Calculated properties

Rb₂LiScF₆ [Fm3̄m, no. 225]; r²SCAN shifted to the HSE06 gap; photon energy hν at the 10 per micron onset of direct absorption 9.58 eV; direct-transition absorption coefficient α(589 nm) 0.00 per μm; ideal solar cell efficiency η (thickness L = 0.5 μm, direct absorption) 0.0 %
double perovskite cesium sodium iron chloride; r²SCAN+U+rVV10 shifted to the HSE06 gap; photon energy hν at the 10 per micron onset of direct absorption 3.52 eV; direct-transition absorption coefficient α(589 nm) 0.00 per μm; ideal solar cell efficiency η (thickness L = 0.5 μm, direct absorption) 2.3 %
Cs₂KAmBr₆ [Fm3̄m, no. 225]; r²SCAN+rVV10 shifted to the HSE06 gap; photon energy hν at the 10 per micron onset of direct absorption 5.45 eV; direct-transition absorption coefficient α(589 nm) 0.00 per μm; ideal solar cell efficiency η (thickness L = 0.5 μm, direct absorption) 2.6 %
La₂PuN₄ [Pbam, no. 55]; r²SCAN shifted to the HSE06 gap; photon energy hν at the 10 per micron onset of direct absorption 1.72 eV; ideal solar cell efficiency η (thickness L = 0.5 μm, direct absorption) 28.3 %
Li₃La₂NpSe₆ [C2/m, no. 12]; r²SCAN+rVV10 shifted to the HSE06 gap; photon energy hν at the 10 per micron onset of direct absorption 2.66 eV; ideal solar cell efficiency η (thickness L = 0.5 μm, direct absorption) 17.7 %
K₃AsSe₃ [P2₁3, no. 198]; r²SCAN+rVV10 shifted to the HSE06 gap; photon energy hν at the 10 per micron onset of direct absorption 3.09 eV; direct-transition absorption coefficient α(589 nm) 0.00 per μm; ideal solar cell efficiency η (thickness L = 0.5 μm, direct absorption) 4.4 %
K₂UTaO₆ [Fm3̄m, no. 225]; r²SCAN+U shifted to the HSE06 gap; photon energy hν at the 10 per micron onset of direct absorption 4.94 eV; direct-transition absorption coefficient α(589 nm) 0.00 per μm; ideal solar cell efficiency η (thickness L = 0.5 μm, direct absorption) 0.0 %
Sr₄MnSn₃O₁₂ [Im3̄m, no. 229]; r²SCAN+U shifted to the HSE06 gap; photon energy hν at the 10 per micron onset of direct absorption 3.94 eV; direct-transition absorption coefficient α(589 nm) 0.00 per μm; ideal solar cell efficiency η (thickness L = 0.5 μm, direct absorption) 1.3 %
Rb2PaAt6 [Fm-3m]; r²SCAN+rVV10 shifted to the HSE06 gap; photon energy hν at the 10 per micron onset of direct absorption 4.76 eV; direct-transition absorption coefficient α(589 nm) 0.00 per μm; ideal solar cell efficiency η (thickness L = 0.5 μm, direct absorption) 0.1 %
FrAuBr₃ [I4/mmm, no. 139]; r²SCAN+rVV10 shifted to the HSE06 gap; photon energy hν at the 10 per micron onset of direct absorption 0.96 eV; ideal solar cell efficiency η (thickness L = 0.5 μm, direct absorption) 28.1 %
CaSnF₆ [Fm3̄m, no. 225]; r²SCAN shifted to the HSE06 gap; photon energy hν at the 10 per micron onset of direct absorption 8.91 eV; direct-transition absorption coefficient α(589 nm) 0.00 per μm; ideal solar cell efficiency η (thickness L = 0.5 μm, direct absorption) 0.0 %
K2AcIO6 [Fm-3m]; r²SCAN shifted to the HSE06 gap; photon energy hν at the 10 per micron onset of direct absorption 5.96 eV; direct-transition absorption coefficient α(589 nm) 0.00 per μm; ideal solar cell efficiency η (thickness L = 0.5 μm, direct absorption) 0.0 %
Cs2KAsBr6 [Fm-3m]; r²SCAN+rVV10 shifted to the HSE06 gap; photon energy hν at the 10 per micron onset of direct absorption 3.85 eV; direct-transition absorption coefficient α(589 nm) 0.00 per μm; ideal solar cell efficiency η (thickness L = 0.5 μm, direct absorption) 0.6 %
Cs₂SrPbCl₆ [Fm3̄m, no. 225]; r²SCAN shifted to the HSE06 gap with spin–orbit coupling; photon energy hν at the 10 per micron onset of direct absorption 4.61 eV; direct-transition absorption coefficient α(589 nm) 0.00 per μm; ideal solar cell efficiency η (thickness L = 0.5 μm, direct absorption) 0.0 %
Fr₂CoF₆ [Fm3̄m, no. 225]; r²SCAN+U shifted to the HSE06 gap; photon energy hν at the 10 per micron onset of direct absorption 4.74 eV; direct-transition absorption coefficient α(589 nm) 0.00 per μm; ideal solar cell efficiency η (thickness L = 0.5 μm, direct absorption) 0.0 %
Rb₂LiTiF₆ [Immm, no. 71]; r²SCAN+U shifted to the HSE06 gap; photon energy hν at the 10 per micron onset of direct absorption 7.94 eV; direct-transition absorption coefficient α(589 nm) 0.00 per μm; ideal solar cell efficiency η (thickness L = 0.5 μm, direct absorption) 0.3 %